We ran DFT (PBEsol) on C15 LaPt2 in Fd-3m and found that its resistivity at 300 K is 27.7 μΩ cm.